At the r2SCAN level, Ca2InOsO6 [P21/c] (at 600 K) shows a size of cubic forces relative to harmonic forces in per cent for classical thermal motion of 22, a percentage contribution of four-phonon processes to the scattering of heat-carrying phonons of 16 and a percent of lattice heat conduction due to interband phonon tunneling of 24.
At the r2SCAN level, InAl3PAs3 [Pmm2] (-3% uniaxial strain along [010]) shows a unit cell dimension a of 4.053 angstrom, a b of 3.929 angstrom, a unit cell dimension c of 11.64 angstrom, a ρ_calc of 4.047 g/cm^3, an average nearest-neighbour interatomic distance of 2.441 angstrom and a shortest center-to-vertex distance in the As coordination polyhedron of 2.430 angstrom.
At the LAK level, ordered PbS0.5Te0.5 [Amm2, #38] shows a theoretical lowest direct band-gap energy E_dir of 1.036 eV.
According to r2SCAN, Sc3Co2ZnIn3 [P-6] has a Sc local moment of 0.12 μ_B.
At the r2SCAN level, a Vac_{Al}^{×} center in andalusite (Al2SiO5) (site 4e at 0 0 0.24, Al-rich) shows a formation energy E_f of 12.9 eV.
According to r2SCAN, a self-trapped electron in Aurivillius-phase SrBi2Ta2O9 [Cmc21] (remark: no self-trapped carrier was found) has an energy gain upon self-trapping of 0.00 eV.
According to r2SCAN, hcp Cu has an unscreened Drude plasma energy of 8.96 eV, a minimum unscreened plasma energy over polarizations of 8.88 eV, an energy of the lowest plasmon mode of 12.68 eV, an interband transition threshold of 1.16 eV, a plasmonic quality factor −ε1/ε2 at 633 nm of 0.84 and an opaque-surface solar absorptance α_sol of 22 %. When Cu (Fm-3m) is measured, the plasma energy is 9.3 eV (bulk).
According to r2SCAN with HSE06 band edges, interstitial Ta in Ta2O3(TeO3)2 [P21/c] has a no. of unpaired electrons for defect charge +5 of 0.00, a no. of unpaired electrons for defect charge +1 of 0.00, a no. of unpaired electrons for defect charge 0 of 1 and a no. of unpaired electrons for defect charge -1 of 0.00.
At the r2SCAN+rVV10 level, the CaZrO3(001)/Si(100) interface, coincidence cell 3 shows an interface separation energy of 1.30 J m-2, a minimum interfacial distance of 1.73 angstrom and a potential step due to the interface dipole of -2.34 eV.
According to r2SCAN+rVV10, Fr2PdH4 [P42/mnm] has a mean net atomic charge of Fr from Bader analysis of 0.80 e, a mean net atomic charge of Pd from Bader analysis of -0.08 e and a mean net atomic charge of H from Bader analysis of -0.38 e.
According to r2SCANh, of the electrons alone, at long wavelengths, sulvanite Cu3NbTe4 [P-43m] has a birefringence Δn of 0.000 and a refractive index of 2.848.
According to r2SCAN+rVV10, ZrTe2I2 [C2/m, #12] has an energy above the convex hull of 13 meV atom⁻¹, a cohesive energy per atom of 3.63 eV per atom, a ρ_calc of 5.68 g/cm^3 and a DFT+SOC formation energy of -0.843 eV per atom.
At the HSE06 level, Sr4FeRh2O9 [P321, #150] shows a magnitude of the largest Fe magnetic moment within atomic spheres of 3.99 μ_B, a magnitude of the largest Rh magnetic moment within atomic spheres of 0.39 μ_B and a magnitude of the largest O magnetic moment within atomic spheres of 0.15 μ_B.
At the r2SCAN level, SrLaMgTaO6 [Pc, #7] shows an O rms displacement from equilibrium along a, ⟨u_a²⟩^(1/2), at 298 K of 0.083 angstrom, an rms vibrational amplitude of O in the b direction at 298 K of 0.087 angstrom and a root-mean-square displacement of oxygen along the c axis at 298 K of 0.084 angstrom.
According to r2SCANh, YInS3 [P21/m] has a net spin moment of 0.0 μB/atom.
According to r2SCAN+U, LaCoSeO6 [P312, #149] has a Co quadrupolar coupling constant CQ (absolute value) of 7.17 MHz, a max. NQR freq. (Co) of 1.54 MHz, a Vzz at the Se nucleus of 2.00 ×10²¹ V/m², an EFG asymmetry parameter η at the Se site of 0.00, a Vzz at the O nucleus of 12.9 ×10²¹ V/m² and an EFG asymmetry parameter η at the O site of 0.78.
According to r2SCAN, the (10-12) surface of Mn3Zn2Ga [P-3m1] has a WF of 4.5 eV.
According to r2SCAN, NaAgF5 [C2/c, #15] has an Ag 4d orbital occupancy per atom of 8.5, a band center ε_4d − EF of occupied Ag states of -5.07 eV, a F 2p orbital occupancy per atom of 5.5 and a band center ε_2p − EF of occupied F states of -2.61 eV.
At the r2SCAN+U level, AgNiFeSnO5 [Cmc21, #36] shows an elastic shear modulus of 42 GPa and a modulus of elasticity of 116 GPa.
At the r2SCAN+rVV10 level, In2GaI8 [C2/m, #12] shows a valence-band separation Ev1 − Ev2 within the VBM spin channel of 0.87 eV.
At the r2SCAN level, IrPt2Cu [R-3m] shows a CIELAB lightness L* of 88, a CIELAB a* of 1, a b* coordinate in CIELAB colour space of 1 and a chroma C* of 2.
According to r2SCAN+rVV10, C19H14FeNO3Re [P-1, #2] has a mean net atomic charge of N from Bader analysis of -1.30 e, a mean net atomic charge of H from Bader analysis of 0.09 e, a mean net atomic charge of Re from Bader analysis of 1.29 e, a mean net atomic charge of Fe from Bader analysis of 0.84 e, a mean net atomic charge of C from Bader analysis of 0.08 e and a mean net atomic charge of O from Bader analysis of -1.22 e.
At the bond-order (force field) level, Cd3Se2Te [P3m1, #156] (+3% biaxial strain in the (0001) plane) shows a lowest zone-center optical phonon frequency (negative if imaginary) of 27.16 cm-1.
At the SCAN+rVV10 level, Nb4WSi3 [I4/mcm, #140] shows a mean density of states in a window of roughly ±0.4 eV centred on EF of 0.538 states/eV per atom.